First-principles data

DFT-PBEsol gives ScGaN2 [P3m1] (+3% biaxial strain in the (0001) plane) a strain perpendicular to the (0001) plane of -4.519 %.
DFT-PBEsol gives RbYS2 [R-3m] (under biaxial strain of +1.6% in the (0001) plane) a strain perpendicular to the (0001) plane of -1.018 %.
DFT-PBEsol predicts that Ga2AlN3 [P3m1] (-1% biaxial strain in the (0001) plane) has a strain perpendicular to the (0001) plane of 0.425 %.
DFT-PBEsol predicts that PdCo [R-3m] (under biaxial strain of -2.25% in the (0001) plane) (remark: not the ground state) has a strain perpendicular to the (0001) plane of 1.734 %.
DFT-PBEsol gives TiP-type zirconium monoarsenide (under biaxial strain of +1% in the (0001) plane) a strain perpendicular to the (0001) plane of -0.920 %.
DFT-PBEsol gives KYS2 [R-3m] (under biaxial strain of -1.5% in the (0001) plane) a strain perpendicular to the (0001) plane of 0.999 %.
DFT-PBEsol gives rhombohedral elemental antimony [R-3m] (under biaxial strain of +1% in the (0001) plane) a strain perpendicular to the (0001) plane of -1.012 %.
DFT-PBEsol predicts that gallium mononitride (under biaxial strain of +0.75% in the (0001) plane) (remark: doubtful) has a strain perpendicular to the (0001) plane of -0.384 %.